Q: What does r2SCAN+rVV10 give for CuI2Br4 in P1?
A: The CBM effective mass is 0.85 m_e.

Task: estimate the r2SCANh result for Ba3Sn13O16 in P-6 (no spin).
Answer: calculated bandgap energy 2.6 eV

Q: What does r2SCAN+U give for CaMgMnF6 in P-31c?
A: The formation energy relative to the convex hull is 75 meV per atom and the ρ_calc is 3.38 g/cm^3.

Q: What does r2SCAN+U+rVV10 give for Ti2BrCl3 in Pmn2_1?
A: The T_CW is -152 K.